Calculated properties

[r2SCAN+rVV10] monoclinic I6 Rb3 Tb1 in C2: unit cell volume (20 atoms) = 1021 Å³, volume per atom = 51.04 Å³
[PBEsol] tetragonal N5 Nb2 Ti3 in I4/mmm: conventional cell volume = 196.4 Å³, number of formula units Z = 2
[r²SCAN] Fe2CoPt2 in C2/m: unit cell volume (10 atoms) = 134.1 Å³
[LDA] tetragonal Ga1 Ni5 P1 in P4/mmm: volume of the unit cell (Z = 1) = 75.82 Å³
[r²SCAN] cubic F3 In1 Zn1 in Pm-3m: volume of the conventional unit cell (5 atoms) = 69.84 Å³, volume per atom = 13.97 Å³
[PBEsol] tetragonal Co1 Cs2 F5 in P4/mmm: conventional cell volume (8 atoms) = 167.4 Å³
[r²SCAN] La2Si2Te in R-3m: unit cell volume (hexagonal axes) = 398.7 Å³, number of formula units Z = 3
[r²SCAN] rhombohedral Cs2 O12 Ta3 U1 in R-3m: unit cell volume (hexagonal axes) = 909.9 Å³, number of formula units Z = 3
[r2SCAN+U] orthorhombic Cu2 Fe1 O4 in Imma: unit cell volume = 572.9 Å³, number of atoms in the cell = 56
[PET-OMat-S (machine-learned potential)] orthorhombic Al1 Ga1 N1 P1 in Pmm2: unit cell volume (4 atoms) = 61.99 Å³
[SevenNet-0 (machine-learned potential)] orthorhombic Fe5 Ir1 in Amm2 (remark: doubtful: it relaxed to a cell whose proportions differ from the given one's by over 8%): volume of the unit cell (Z = 2) = 144.6 Å³
[r²SCAN] HgAl2S4 in I-4: volume of the unit cell = 318.8 Å³, number of formula units Z = 2
[r2SCAN+rVV10] SnBr2 in Pnma: cell volume V = 374.0 Å³, number of atoms in the cell = 12
[PET-OMat-S (machine-learned potential)] scheelite-type AgTcO4 in I4_1/a: unit cell volume = 349.8 Å³, number of atoms in the cell = 24
[PBEsol+D3] tetragonal Li1 Rb1 S2 Zn1 in I-4m2: cell volume V = 206.0 Å³, number of atoms in the cell = 10, volume per atom = 20.60 Å³
[r2SCAN+rVV10] Tl3BiSe3 in R3m: conventional cell volume (hexagonal axes) = 639.9 Å³, number of atoms in the cell = 21
[r²SCAN] tetragonal Cd1 Ga2 Ge1 N4 in I-42m: unit-cell volume (16 atoms) = 195.0 Å³
[HSE06] rhombohedral In1 Sc2 Te1 in R3m: unit cell volume (hexagonal axes) = 303.2 Å³, number of formula units Z = 3
[OFR2] triclinic Au2 Cs2 Hf1 S1 Se3 in P1: unit cell volume = 263.6 Å³, number of atoms in the cell = 9, volume per atom = 29.29 Å³
[r²SCAN] monoclinic Cd1 O6 Sn4 Zn1 in Pm: cell volume = 216.8 Å³, number of formula units Z = 1
[HSE06] MnSnF6 in P-1: unit cell volume (Z = 1) = 129.7 Å³
[PBEsol] orthorhombic Pt1 Sc1 in Cmcm: cell volume = 144.9 Å³, number of formula units Z = 4
[PET-OMat-S (machine-learned potential)] ScYGa2N4 in Pm: cell volume V = 111.6 Å³, number of atoms in the cell = 8
[PBE] orthorhombic Al1 C1 Hf3 in Cmcm: unit cell volume (Z = 4) = 348.5 Å³